Simulation summary

Fe3Al13 in R3c, rhombohedral, 57Fe Mössbauer spectrum by r²SCAN -> isomer shift at Fe nuclei relative to bcc Fe 0.15 mm/s, QS(Fe) 0.51 mm/s, EFG tensor eigenvalue Vzz for Fe 3.07 ×10²¹ V/m², EFG asymmetry (Fe) 0.07
C22H30FeO4 in P-1, 57Fe Mössbauer spectrum by r2SCAN+rVV10 -> isomer shift at Fe nuclei relative to bcc Fe 0.42 mm/s, QS(Fe) 2.05 mm/s, EFG tensor eigenvalue Vzz for Fe 12.3 ×10²¹ V/m², EFG asymmetry (Fe) 0.02
FeGa3 in P42/mnm, tetragonal, 57Fe Mössbauer spectrum by r²SCAN -> isomer shift at Fe nuclei relative to bcc Fe 0.24 mm/s, QS(Fe) 0.25 mm/s, EFG tensor eigenvalue Vzz for Fe 1.47 ×10²¹ V/m², EFG asymmetry (Fe) 0.11